Computed values

When CsNbWN4 in P63 is calculated with DFT-r2SCAN, the volume of the conventional unit cell is 300.6 Å³, the number of formula units Z is 2 and the volume per atom is 21.47 Å³.
When La<sub>4</sub>P<sub>2</sub>O<sub>3</sub> in P-6m2, hexagonal is calculated with DFT-PBE, the volume of the conventional unit cell (Z = 1) is 199.0 Å³.
When W<sub>2</sub>Mo<sub>2</sub>Se<sub>3</sub>Te<sub>5</sub> in Pm, monoclinic is calculated with PBE+D3(BJ), the volume of the conventional unit cell (12 atoms) is 272.3 Å³.
We ran PET-OMat-S (machine-learned potential) on Sn2Bi2Se5 in Cm and found that its volume of the conventional unit cell (Z = 2) is 549.5 Å³.
When VW<sub>2</sub>CN<sub>2</sub> in C2, monoclinic is calculated with r2SCAN+D3(BJ)-ATM, the volume of the conventional unit cell is 116.1 Å³ and the number of atoms in the cell is 12.
When YScCCl<sub>2</sub> in P3m1, trigonal is calculated with HSE06+D3, the volume of the conventional unit cell is 95.85 Å³ and the number of atoms in the cell is 5.
We ran DFT-r2SCAN on Mg<sub>2</sub>La<sub>3</sub>Au<sub>3</sub>Sn in Amm2, orthorhombic and found that its volume of the conventional unit cell is 456.1 Å³ and its number of formula units Z is 2.
We ran DFT-PBEsol on rocksalt CaS in Fm-3m, cubic and found that its volume of the conventional unit cell is 179.3 Å³ and its number of atoms in the cell is 8.
When TaAs<sub>2</sub> in C2/m, monoclinic is calculated with DFT-r2SCAN, the volume of the conventional unit cell is 216.6 Å³, the number of atoms in the cell is 12 and the volume per atom is 18.05 Å³.
We ran DFT-r2SCAN on BiSnTaO<sub>6</sub> in P-31c, trigonal and found that its volume of the conventional unit cell (Z = 2) is 246.2 Å³.
When In2SeS in R3m is calculated with PBE+D3(BJ), the volume of the conventional unit cell (hexagonal axes) is 330.0 Å³ and the number of formula units Z is 3.
When Cu<sub>3</sub>Mn<sub>2</sub>O<sub>3</sub>F<sub>3</sub> in P1, triclinic is calculated with DFT-r2SCAN, the volume of the conventional unit cell is 142.8 Å³ and the number of atoms in the cell is 11.